DFT results

compound & symmetry & theory & result \\
\hline
1T-palladium diselenide & - & PBEsol & conventional cell volume (3 atoms) 57.56 Å³; volume per atom 19.19 Å³ \\
V5Te2 & I4/mmm & r²SCAN+D3(BJ) & volume of the unit cell (14 atoms) 239.5 Å³ \\
MgHfF6 & R-3 & r2SCAN & unit cell volume (hexagonal axes, Z = 3) 365.0 Å³ \\
CuPt-ordered InAlP2 & R3m & PBE & cell volume V (hexagonal axes) 282.0 Å³; number of atoms in the cell 12; volume per atom 23.50 Å³ \\
Ti4Hf2Ir4Co2AlGa3 & Fmm2 & PET-OMat-S (machine-learned potential) & cell volume V 976.4 Å³; number of atoms in the cell 64 \\
TaNb5N10 & Cm & PBEsol & conventional cell volume 405.2 Å³; number of formula units Z 2 \\
Th2Ni17-type Yb2Co17 & - & r2SCAN & conventional cell volume 472.7 Å³; number of atoms in the cell 38 \\
Li2Cu2SeTe & P4mm & PBEsol & cell volume V 101.7 Å³; number of atoms in the cell 6 \\
SrHBr & P63/mmc & PBE & unit cell volume (Z = 2) 136.4 Å³; volume per atom 22.74 Å³ \\
MnPt7 & I4/mmm & MACE-MPA-0 (machine-learned potential) & unit-cell volume 246.6 Å³; number of formula units Z 2 \\
NaMn4N4 & I4/m & r2SCAN & cell volume (18 atoms) 194.8 Å³ \\
aragonite-type lanthanum borate & - & r²SCAN+rVV10 & conventional cell volume (20 atoms) 244.8 Å³ \\
C7Si5 & Pm & GFN1-xTB (tight binding) & volume of the unit cell (12 atoms) 121.0 Å³; volume per atom 10.08 Å³ \\
tungsten phosphide & I4_1md & optB88-vdW & cell volume V (Z = 4) 118.5 Å³; volume per atom 14.81 Å³ \\
open-framework silicon (Si24) & Cmcm & PBE & cell volume (24 atoms) 527.6 Å³ \\
HoCuS2 & Pnma & r2SCAN & unit cell volume 325.9 Å³; number of atoms in the cell 16 \\